{"compound": "ordered LaRuSi0.75Ge0.25", "space_group": "I4mm", "system": "at 0.5 GPa", "method": "PET-MAD-S 1.6 (machine-learned potential)", "lowest optical phonon at the zone centre (negative if imaginary) [cm⁻¹]": 75.31}
{"compound": "S2SnSr", "space_group": "R-3m", "method": "GGA-PBEsol", "lowest optical phonon at the zone centre (negative if imaginary) [cm⁻¹]": 55.42}
{"compound": "Co2NiAl", "space_group": "P4/mmm", "system": "-3% uniaxial strain along [110]", "method": "PET-OMat-S (machine-learned potential)", "lowest optical phonon at the zone centre (negative if imaginary) [cm⁻¹]": 175.6}
{"compound": "Al5Ni2Ru3", "space_group": "P2/m", "method": "GGA-PBEsol", "lowest optical phonon at the zone centre (negative if imaginary) [cm⁻¹]": 145.8, "electron-phonon coupling constant λ": 0.105, "electrons' mean free path at 300 K [nm]": 28.38}